SrCrTeO6 (space group C2) | r2SCANh | E_g (r2SCANh) 2.18 eV | difference between the direct and fundamental band gaps (r2SCANh) 0.00 eV
LiCrS2 (space group I41/amd) | r2SCANh | E_g (r2SCANh) 1.53 eV | difference between the direct and fundamental band gaps (r2SCANh) 0.00 eV